Calculated properties

PBEsol gives tetragonal CaSnS$_{2}$ in P4/mmm a mean nearest-neighbour (NN) spacing of 2.846 Å, a cell parameter a of 4.028 Å and a shortest Sn nearest-neighbor distance of 2.846 Å.